{"compound": "PtAg3", "space_group": "Pm-3m", "system": "Au dopant on an Ag site (Au_Ag), 1 in 24", "method": "r²SCAN+SOC", "electronic DOS in a window of about ±0.4 eV centered on the Fermi energy [states/eV per atom]": 0.339}
{"compound": "ScNi9In2", "space_group": "R-3m", "method": "r2SCAN meta-GGA", "distance between nearest nickel atoms [Å]": 2.38, "minimum Ni–In interatomic distance [Å]": 2.74, "minimum Sc–Ni interatomic distance [Å]": 2.77}
{"compound": "In3AsS2", "space_group": "Immm", "method": "r2SCAN meta-GGA", "calculated electronic band gap [eV]": 0.00}
{"compound": "BiMg2InO6", "space_group": "R3", "system": "mobile electrons", "method": "HSE06 + spin-orbit coupling", "largest ratio of power factor to scattering time at room temperature [×10¹⁰ W/(m K² s)]": 2.4, "largest ratio of power factor to scattering time at 600 K [×10¹⁰ W/(m K² s)]": 6.5, "largest ratio of power factor to scattering time at 900 K [×10¹⁰ W/(m K² s)]": 12}
{"compound": "C6H4CuN5", "space_group": "P-1", "method": "r²SCAN + spin-orbit coupling", "remark": "The holes are so heavy that they may hop rather than move in bands, which the calculation assumes", "Seebeck coefficient S (undoped, DOS scattering, 900 K) [μV/K]": -317}
{"compound": "CuPuZrS4", "space_group": "Imma", "method": "r2SCAN meta-GGA", "worst-axis resistivity scaling figure of merit ρ0 × λ [×10⁻¹⁶ Ω m²]": 224, "current spin polarization [%]": 12}
{"compound": "CdI2-type VCl2", "space_group": "P-3m1", "system": "at 300 K", "method": "r²SCAN+U+rVV10", "lattice thermal conductivity [W/m-K]": 14, "kL (no isotope scattering) [W/m-K]": 14, "phonon thermal conductivity for a grain size of 100 nm [W/m-K]": 9.5, "phonon thermal diffusivity Dph [mm²/s]": 7.8, "volumetric specific heat at constant volume [MJ/(m³ K)]": 1.76, "heat-capacity-weighted anharmonic linewidth-to-frequency ratio in percent": 0.72}
{"compound": "CuAsO4", "space_group": "C2/m", "method": "r²SCAN+rVV10", "E_exf [meV/Å²]": 25.8, "exfoliation energy per atom [meV atom⁻¹]": 69, "exfoliation energy of the unrelaxed monolayer [meV/Å²]": 31.3, "ionization potential of the 2D sheet [eV]": 8.42}
{"compound": "NaLiAgAs", "space_group": "F-43m", "method": "r2SCAN meta-GGA", "ΔEf [eV atom⁻¹]": -0.44}
{"compound": "Bi2Fe4O9", "space_group": "Pbam", "system": "F substituting for O (site 3 of 4), 1 in 18", "method": "vdW-DF2", "remark": "not the ground state", "calculated E_gap (HOMO-LUMO) [eV]": 0.000}
{"compound": "ThRuAsN", "space_group": "P4/nmm", "method": "r2SCAN meta-GGA", "N(EF) [per eV per atom]": 0.25}
{"compound": "Ca3Ni2Si4O14", "space_group": "C2/c", "method": "r²SCAN+U", "fully spin-polarised energy range at the top of the valence band [eV]": 0.01, "energy of the other spin channel's band edge above the conduction band minimum [eV]": 1.58}